First-principles data

Calculations on MnSeF (P3m1) with LDA (remark: without LO-TO splitting) yield a highest optical phonon frequency at Γ of 320 cm-1. With r²SCAN, we obtain for chalcopyrite GaAlN2 (remark: without LO-TO splitting) a highest optical phonon frequency at Γ of 725 cm-1. Calculations on Cu3BiS4 (P-43m) with r²SCAN (remark: without LO-TO splitting) yield a highest optical phonon frequency at Γ of 302 cm-1. Calculations on Bi2AlO4F (No. 12) with r²SCAN (remark: without LO-TO splitting) yield a highest optical phonon frequency at Γ of 688 cm-1. With MACE-MPA-0 (machine-learned potential), we obtain for Y2OH4 (No. 166) (remark: without LO-TO splitting) a highest optical phonon frequency at Γ of 1411 cm-1. Calculations on Ir5RhSi4 (C2/m) (+3.6% biaxial strain in the (001) plane) with PET-OMat-S (machine-learned potential) (remark: without LO-TO splitting) yield a highest optical phonon frequency at Γ of 430 cm-1. Calculations on BeCdSn2SbAs3 (Cm) (-3.6% biaxial strain in the (001) plane, other dimensions held) with SevenNet-0 (machine-learned potential) (remark: without LO-TO splitting) yield a highest optical phonon frequency at Γ of 472 cm-1. Calculations on CsNaOsO4 (No. 82) (-1.5% equibiaxial strain in (100)) with PBEsol (remark: without LO-TO splitting) yield a highest optical phonon frequency at Γ of 889 cm-1.